Simulation summary

Task: estimate the r²SCAN+rVV10 result for a-Al-Hf-Si-O (cation ratio Al:Hf:Si = 53:36:11) (remark: a learned potential made the glass).
Answer: harmonic specific heat at 100 K 0.149 J/(g K), harmonic specific heat at 150 K 0.239 J/(g K), harmonic specific heat at 200 K 0.315 J/(g K), harmonic specific heat at 250 K 0.376 J/(g K), harmonic specific heat at room temperature 0.424 J/(g K) and harmonic specific heat at 400 K 0.489 J/(g K)